First-principles data

yttrium chromite (Pnma) | PBE | ρ_calc: 5.66 g cm⁻³ | energy relative to competing phases: -24 meV atom⁻¹ | cohesive energy per atom: 6.34 eV per atom; vs experiment: density 5.746 g/cm³ (perovskite, from unit-cell volume)
CsCo2F7 (P4/mmm) | r2SCAN+U | ρ_calc: 4.17 g cm⁻³ | energy relative to competing phases: 19 meV atom⁻¹
Tl2PbCdSe4 (C2) | r2SCAN+rVV10 | ρ_calc: 8.01 g cm⁻³ | energy relative to competing phases: 57 meV atom⁻¹ | cohesive energy per atom: 2.97 eV per atom
Mn2CuGe (P4/mmm) | r2SCAN | ρ_calc: 7.37 g cm⁻³ | cohesive energy per atom: 3.65 eV per atom | N(E_F): 0.568 per eV per atom
MgMnSiO4 (Pc) | PBE | ρ_calc: 3.03 g cm⁻³ | energy relative to competing phases: 77 meV atom⁻¹ | cohesive energy per atom: 5.53 eV per atom
CsFe2Cl7 (I4/mmm) | r2SCAN+U+rVV10 | ρ_calc: 3.42 g cm⁻³ | energy relative to competing phases: 132 meV atom⁻¹
Na3NiO4 (Pmn21) | r2SCAN | ρ_calc: 2.67 g cm⁻³ | cohesive energy per atom: 3.54 eV per atom
RbPb2Br5 (I4/mcm) | r2SCAN | ρ_calc: 5.59 g cm⁻³ | energy relative to competing phases: -13 meV atom⁻¹ | cohesive energy per atom: 2.96 eV per atom
Zr5Cr5P5H3 (Pmmn) | r2SCAN | ρ_calc: 6.06 g cm⁻³ | energy relative to competing phases: 125 meV atom⁻¹ | cohesive energy per atom: 4.68 eV per atom | N(E_F): 0.38 per eV per atom
EuSb2TeO8 (C2) | r2SCAN | ρ_calc: 6.96 g cm⁻³ | energy relative to competing phases: 12 meV atom⁻¹ | cohesive energy per atom: 4.48 eV per atom
Sm2SnS5 (Pbam) | r2SCAN | ρ_calc: 5.56 g cm⁻³ | energy relative to competing phases: -8 meV atom⁻¹
Cs2Co2O5 (Cmc21) | r2SCAN+U | ρ_calc: 4.10 g cm⁻³ | energy relative to competing phases: 97 meV atom⁻¹